Calculated properties

Mo2N(101) covered by LaLuO3(111), which rearranged was studied in r²SCAN+rVV10 (remark: this method missed its lab check), where its electronic permittivity of the film along the normal equals 4.44.
Within r²SCAN+rVV10, Al(111) covered by trigonal SiO2(10-10) (remark: this method missed its lab check) is found to have an electronic permittivity of the film along the normal of 2.43.
Within r²SCAN+rVV10, SrRuO3(100) covered by YScO3(001) (remark: this method missed its lab check) is found to have an electronic permittivity of the film along the normal of 4.44.